Crystal, Symmetry, Functional, (1/ρ)(dρ/dT) at 300 K [% per K], Resistivity ρ at T = 77 K [micro-ohm cm], Electrical resistivity ρ at 300 K of a 8 nm wire oriented along the most favourable of the three axes [micro-ohm cm], Current-weighted average electron MFP ⟨ℓ⟩ at 300 K [nm], Drude relaxation time at 300 K [fs], Wiedemann–Franz electronic thermal conductivity at 300 K [W/m-K]
WC-type RuB, -, DFT-r2SCAN, 0.44, 0.42, 11, 17, 21, 110
YPt2B, "P6_222, no. 180", DFT-r2SCAN, 0.38, 12, 68, 11, 27, 11
HfAuGa, P-6m2, DFT-r2SCAN, 0.35, 11, 97, 14, 16, 14
Ba2Ru2As2N, "C2/m, no. 12", DFT-r2SCAN, 0.38, 11, 78, 4.1, 9.9, 8.9